First-principles data

1T'-molybdenum ditelluride was studied in PBE+D3(BJ), where its conventional cell volume equals 290.9 Å³ and its number of atoms in the cell equals 12.

KLuS2 in R-3m was studied in DFT-LDA, where its conventional cell volume (hexagonal axes) equals 275.4 Å³, its number of formula units Z equals 3 and its volume per atom equals 22.95 Å³.

Within DFT (PBEsol), Ga1 O3 Sc1 in C2/c, #15 is found to have a conventional cell volume (Z = 8) of 499.3 Å³.

Within r2SCAN meta-GGA, RhPd4Ag in Fddd is found to have a conventional cell volume of 727.2 Å³, a number of atoms in the cell of 48 and a volume per atom of 15.15 Å³.